Calculated properties

We ran HSE06 + spin-orbit coupling on conduction electrons in Rb₂LiAlBi₂ [#72] and found that its Seebeck coefficient at 900 K (doping 1e+18 per cm³) is -239 μV/K, its Seebeck coefficient at 900 K (doping 1e+19 per cm³) is -360 μV/K, its Seebeck coefficient at 900 K (doping 1e+20 per cm³) is -250 μV/K and its Seebeck coefficient at 900 K (doping 1e+21 per cm³) is -136 μV/K.

When Ag₃HfF₇ [#160] is calculated with r2SCAN meta-GGA, the calculated smallest direct gap is 1.882 eV.

We ran r2SCAN+U on orthorhombic CaVO₃ [#62] and found that its percent change of axes for 1 percent of volume (a) is 0.28, its percent change of axes for 1 percent of volume (b) is 0.38 and its percent change of axes for 1 percent of volume (c) is 0.34.

We ran r2SCAN meta-GGA on LiTiRhPb [#216] and found that its volume is 16.1 Å³ per atom.

We ran r2SCAN meta-GGA on crystalline Zr₃TaC₄/HfO₂, interfacial oxygen 4.5 nm⁻² (remark: a learned potential made the glass; this method failed its lab check) and found that its effective work function is 3.593 eV.

When conduction electrons in YBi₂InO₆ [#14] is calculated with HSE06 + spin-orbit coupling, the highest power factor over relaxation time (300 K) is 11 ×10¹⁰ W/(m K² s), the highest power factor over relaxation time (600 K) is 21 ×10¹⁰ W/(m K² s) and the highest power factor over relaxation time (900 K) is 26 ×10¹⁰ W/(m K² s).

When BaPb2I6 [R-3m] is calculated with rVV10, the lowest optical phonon at the zone centre (negative if imaginary) is 15.74 cm⁻¹.

When NaTi₃Bi₅ [#191] is calculated with r2SCAN+rVV10, the nearest neighbours (Ti–Bi) is 2.86 Å, the nearest neighbours (Ti–Ti) is 2.86 Å and the nearest neighbours (Na–Bi) is 3.88 Å.

When AgCd₂GaSe₄ [#121] is calculated with DFT-LDA, the bulk modulus is 61 GPa.

We ran PET-MAD-S 1.6 (machine-learned potential) on K₂LiOCl [#123] and found that its lowest optical phonon at the zone centre (negative if imaginary) is 65.22 cm⁻¹, its mean lattice thermal conductivity at 300 K is 4.224 W/(m K), its lattice thermal conductivity across the c axis at 300 K is 1.857 W/(m K), its lattice thermal conductivity along the c axis at 300 K is 8.957 W/(m K) and its mean lattice thermal conductivity at 300 K with a single isotope of each element is 4.346 W/(m K).

When TaCrC [#156] is calculated with DFT (PBEsol), the elastic constant C13 is 144.4 GPa, the elastic constant C33 is 475.9 GPa, the elastic constant C44 is 110.3 GPa, the Poisson's ratio (Hill average) is 0.263, the longitudinal speed of sound in a polycrystal is 6.225 km/s and the transverse speed of sound in a polycrystal is 3.530 km/s.

We ran r2SCAN+rVV10 on Ag₂AuSnTe₄ [#121] and found that its unscreened plasma energy of free electrons is 2.89 eV, its least unscreened plasma energy over polarisations is 2.82 eV, its lowest plasmon is 13.20 eV, its sunlight absorbed by an opaque piece is 67 %, its daylight through a 10 nm film is 64 % and its width of hyperbolic range is 0.00 eV.

We ran r2SCAN with HSE06 band edges on Zr incorporated on the Sc sublattice in MgScGaO₄ [#74] (under the most favorable growth conditions for the defect) (remark: further charges may be stable) and found that its formation energy with Fermi level in mid gap is -0.53 eV.

We ran r2SCAN+rVV10 on K2ErSbTe4 [P2/m] and found that its distance to the next valence band is 0.25 eV.

We ran HSE06 hybrid DFT on MnIrCoGe [#216] and found that its lowest optical phonon at the zone centre (negative if imaginary) is 177.0 cm⁻¹.

We ran r2SCAN+rVV10 on C32H32CuN2O10 [P-1] and found that its energy above hull is 163 meV/atom, its cohesive energy is 5.04 eV/atom and its density is 1.57 g/cm³.

When CoFeN [P4mm] is calculated with r2SCAN meta-GGA, the shear modulus is 93 GPa and the Young's modulus is 238 GPa.

We ran DFT-LDA on Ca2Zr3O8 [C2/m] (remark: doubtful) and found that its hole mass (harmonic mean over directions) is 1.964 m_e.

We ran r2SCAN+rVV10 on C2H10N2O6P2Zn2 [P21/c] and found that its electrons per atom (filled shells, C 2p) is 2.9, its band centre from the valence band top (filled shells, C 2p) is -4.42 eV, its electrons per atom (filled shells, P 3p) is 1.4, its band centre from the valence band top (filled shells, P 3p) is -5.32 eV, its electrons per atom (filled shells, O 2p) is 5.2 and its band centre from the valence band top (filled shells, O 2p) is -2.75 eV.

We ran r2SCAN meta-GGA on ordered BeTe₀.₅Se₀.₅ [#115] and found that its field gradient Vzz (Be) is -0.04 ×10²¹ V/m², its field gradient's asymmetry (Be) is 0.12, its quadrupole coupling size (Be) is 0.051 MHz, its highest NQR line (Be) is 0.026 MHz, its field gradient Vzz (Te) is 4.92 ×10²¹ V/m² and its field gradient's asymmetry (Te) is 0.00.

We ran HSE06 hybrid DFT on schiavinatoite (NbBO₄) (temperature: 300) and found that its lattice thermal conductivity in its best direction at 300 K by the Boltzmann equation in HSE06 is 49.72 W/(m K), its mean lattice thermal conductivity with one isotope of each element at 300 K by the Boltzmann equation in HSE06 is 40.81 W/(m K), its share of the heat-carrying phonons' scattering that is by four-phonon collisions at 300 K by the Boltzmann equation in HSE06 is 2.3 %, its free path beyond which half of the heat is carried at 300 K by the Boltzmann equation in HSE06 is 109.2 nm, its lattice thermal conductivity along a at 300 K by the Boltzmann equation in HSE06 is 36.07 W/(m K) and its lattice thermal conductivity along b at 300 K by the Boltzmann equation in HSE06 is 36.07 W/(m K).

When Zr6Ni16Si7 [Fm-3m] is calculated with r2SCAN meta-GGA, the mean energy of a set of vacancies is 1.95 eV.

When a neutral I interstitial in AgHg₂I₅ [#1] (32 atoms per supercell) is calculated with r2SCAN meta-GGA, the calculated widest gap near the Fermi level is 1.235 eV and the calculated gap between filled and empty levels is 0.248 eV.

We ran r2SCAN meta-GGA on Pd14CuTe [Amm2] and found that its electrons per atom (filled shells, Pd 4d) is 9.3, its band centre from the Fermi level (filled shells, Pd 4d) is -2.51 eV, its electrons per atom (filled shells, Cu 3d) is 9.8, its band centre from the Fermi level (filled shells, Cu 3d) is -2.18 eV, its electrons per atom (filled shells, Te 5s) is 1.7 and its band centre from the Fermi level (filled shells, Te 5s) is -12.77 eV.

We ran PBE0 on Sr incorporated on the La sublattice complexed with N incorporated on the O sublattice in hexagonal La₂O₃ [#164] (remark: the host may rearrange around N_O–Sr_La(+2); the host may rearrange around N_O–Sr_La(+1)) and found that its transition level above valence band (+2/+1) is 2.25 eV.

When Ba₃SrZn₂W₂O₁₂ [#160] is calculated with r2SCAN meta-GGA (remark: signs depend on the cell's orientation), the electrons' part of the Pockels coefficient (r22) is -0.04 pm/V, the electrons' part of the Pockels coefficient (r33) is 0.05 pm/V, the electrons' part of the Pockels coefficient (r51) is -0.01 pm/V and the electrons' part of the Pockels coefficient (r13) is -0.01 pm/V.

We ran r2SCAN + spin-orbit coupling on ZrCoNiGa [#216] and found that its spin magnetisation is 0.41 T.

When Cs2NaLuF6 [Fm-3m] is calculated with r2SCAN meta-GGA, the electrons per atom (filled shells, F 2p) is 5.7 and the band centre from the valence band top (filled shells, F 2p) is -1.73 eV.

When Tb₃Ir₃Ga₈ [#71] is calculated with r2SCAN meta-GGA, the bulk modulus is 111 GPa.

We ran r2SCAN meta-GGA on Cs₃Pt [#62] and found that its calculated band gap is 0.00 eV.

When AgIn₂SbTe₂ [#36] is calculated with r2SCAN+rVV10, the calculated band gap is 0.24 eV.

When Se on As's site in As2SeS2 [P21/c] (site 4e at 0.05 0.13 0.28) is calculated with HSE06 hybrid DFT, the transition level above valence band (+1/0) is 1.07 eV, the transition level below conduction band (+1/0) is 0.73 eV, the transition level above valence band (0/-1) is 1.07 eV and the transition level below conduction band (0/-1) is 0.72 eV.